First-principles data

| crystal | space group | method | result |
|---|---|---|---|
| monoclinic C₆H₁₈I₂N₂ | P2₁/c | r²SCAN+rVV10 | electron effective mass at 27° from [101] 0.61 m0; electron effective mass at 11° from [101̄] 0.95 m0; conduction-band effective mass along b 1.9 m0 |
| monoclinic C₉H₁₅NO₈ | P2₁ | r²SCAN+rVV10 | m_e* along a 1.2 m0; conduction-band effective mass along b 12 m0 |
| triclinic C₁₄H₁₃ClN₂PdS | P1̄ | r²SCAN+rVV10 | m_e* along a 4.1 m0 |
| orthorhombic Ba₄AlNbO₈ | Cmmm | DFT (r2SCAN) | m_e* along a 0.97 m0; electron m* (∥ c) 1.2 m0; conduction-band effective mass along b 2.1 m0 |
| tetragonal CdAu₂F₈ | P4/mcc | DFT (r2SCAN) | in-plane electron effective mass m*_ab 2.5 m0; electron m* (∥ c) 0.96 m0 |
| triclinic ordered Ba₂Sr₀.₇₅Ca₀.₂₅WO₆ | P1̄ | DFT (r2SCAN) | electron effective mass at 15° from the normal to the ac plane 0.69 m0; electron effective mass at 9° from [101] 0.82 m0; electron effective mass at 26° from [101̄] 1.6 m0 |
| C14H10F6N6 | C2/c | r²SCAN+rVV10 | electron effective mass at 8° from [101] 3.2 m0; conduction-band effective mass along b 5.8 m0; electron effective mass at 24° from the a axis 23 m0 |
| triclinic C₁₅H₉NO₃ | P1̄ | r²SCAN+rVV10 | electron effective mass at 27° from the a axis 6.9 m0; electron effective mass at 11° from [101] 9.4 m0; electron effective mass at 15° from the normal to the ac plane 19 m0 |